| Compound | Space group | Case | Theory | Remark | Result | experimental value |
|---|---|---|---|---|---|---|
| TbRuB2 | Pnma | - | DFT (r2SCAN) | - | unscreened Drude plasma energy 2.36 eV; minimum Drude plasma frequency over polarization directions 2.20 eV; lowest volume plasmon energy E_p 19.12 eV; fraction of incident sunlight absorbed by an opaque specimen 50 %; visible transmittance T_vis at a film thickness of 10 nm 24 %; spectral width of the hyperbolic regime 0.00 eV | - |
| Bi5SbSe3Te6 | - | neutral Te vacancy (site 5 of 6) in a sheet, 30-atom cell | hybrid DFT (HSE06) | doubtful | ionization potential (IP) 4.94 eV | - |
| rhombohedral KDyS₂ | R3̄m | missing S atom | DD-RSH-CAM | further charges may be stable; 4f levels left out | trap level E_t − E_v (2+/+) 2.51 eV; trap depth E_c − E_t (2+/+) 1.46 eV; trap level E_t − E_v (+/0) 3.36 eV; trap depth E_c − E_t (+/0) 0.61 eV | - |
| rhombohedral PbBi₂Po₄ | R3̄m | neutral Pb antisite on the Bi site, 28-site supercell | hybrid DFT (HSE06) | - | calculated largest energy gap near the Fermi level 0.263 eV; calculated highest occupied to lowest unoccupied eigenvalue gap 0.000 eV | - |
| cubic Ba₄MnPa₃O₁₂ | Im3̄m | - | DFT (r2SCAN) | - | color coordinate L* 44; CIELAB a* 0.00; b* coordinate in CIELAB colour space -1; colour coordinate C* (CIELAB) 2 | - |
| malayaite (CaSnSiO₅) | - | - | r2SCAN shifted to the HSE06 gap | - | RI (long-wavelength limit) 1.74; electronic dielectric constant 3.04; real part of the complex refractive index at 589 nm 1.76; long-wavelength Δn 0.040; birefringence at 589 nm 0.040; reciprocal dispersive power 58 | refractive index 1.784 (malayaite, at 589 nm, single value given for biaxial mineral) |
| rhombohedral K₃Mn₂O₈ | R3̄m | (0001) surface plane, outermost layer K, subsurface 3 O | DFT (r2SCAN) | - | m_loc of the uppermost Mn sites 0.38 μB | - |
| trigonal RbKHgF₆ | P3m1 | - | DFT (r2SCAN) | - | θ_CW -53 K | - |
| trigonal Al₆Se₅S | P3m1 | - | HSE06+BSE | - | binding energy of the lowest zero-momentum exciton 0.394 eV; lowest bright exciton energy 2.766 eV; refractive index n at 589 nm with electron-hole interaction 2.835 | - |
| tetragonal VCr₄Mn₅ | P4/mmm | - | DFT (r2SCAN) | - | reflectance at 450 nm 41 %; reflectance at 550 nm 40 %; reflectance at 633 nm 41 %; reflectance at 650 nm 42 % | - |
| Ta5Au3 | P4/mmm | - | hybrid DFT (HSE06) | without LO-TO splitting | highest Γ-point phonon frequency 188 cm^-1 | - |
| CO₂ phase III | - | at 1 GPa | r2SCAN+D3(BJ) | - | hole effective mass (harmonic mean over directions) 2.543 mₑ | - |
| β-Ga2Se3 | Cc | -0.5% uniaxial strain along [010] | M05-2X | - | calculated direct band gap 4.690 eV | unstrained Ga2Se3 (β, Cc): band gap 1.98 eV (300 K, electrical) |
| C13H12BF2N3 | P-1 | - | r2SCAN+rVV10 | - | occupation n_2p per N atom 3.2; normalized first moment of the occupied N 2p projected density of states about the VBM -5.60 eV; occupation n_2p per F atom 5.5; normalized first moment of the occupied F 2p projected density of states about the VBM -5.39 eV | - |
| cubic Ag₄Cu₆F₁₉ | I23 | - | DFT (r2SCAN) | - | separation of the two highest valence bands in the VBM spin channel 0.00 eV | - |
| monoclinic Al₂In₂PAs₃ | C2/m | biaxially strained by +2.4% in the (001) plane | CHGNet 0.3.0 (machine-learned potential) | - | frequency of the lowest Γ-point optical mode (negative values denote imaginary frequencies) -233.3 cm^-1 | - |
| CoMnF6 | R-3 | - | DFT (PBEsol) | - | maximum atom-resolved spin moment 2.883 μB | - |
| orthorhombic Au₅Cu | Amm2 | (010) surface plane, thickness t = 4.3 Å | DFT (r2SCAN) | doubtful | DOS within ~0.2 eV of E_F 0.262 states/eV per atom | - |
| rhombohedral Eu₂RhIr₃ | R3̄m | - | hybrid DFT (HSE06) | - | calculated electronic band gap 0.00 eV | - |
| orthorhombic NbCuGe | Pnma | - | DFT (r2SCAN) | - | cell volume per atom 14.7 A^3/atom | - |
| Sc3CrFe8 | R3m | - | DFT (r2SCAN) | - | average Bader charge of Sc 1.45 e; average Bader charge of Cr 0.42 e; average Bader charge of Fe -0.60 e | - |
| orthorhombic CsCdAuS₂ | Cmme | - | r2SCAN+rVV10 | - | average Bader charge of Cs 0.83 e; average Bader charge of Cd 0.89 e; average Bader charge of Au 0.00 e; average Bader charge of S -0.86 e | - |
| orthorhombic RbVO(PO₄) | P2₁2₁2₁ | - | r2SCAN+U | - | bulk elastic modulus 38 GPa | - |
| Ti2Ga3Al4 | C2/m | - | DFT (r2SCAN) | - | E_form -0.31 eV per atom | - |